First-principles data

PBEsol on HSE06 bands + SOC gives holes in hexagonal GaTe [P63/mmc] a DOS effective mass including valley degeneracy at 300 K of 0.32 m_0, a band-edge effective density of states at T = 300 K of 0.46 ×10¹⁹ per cm³, a S (model, 1e18 cm⁻³, 300 K) of 320 uV/K, a PF_max (model, 300 K) of 11 μW/(cm K²), a high-frequency dielectric constant ε∞ of 8.50 and a static dielectric constant of 10.3.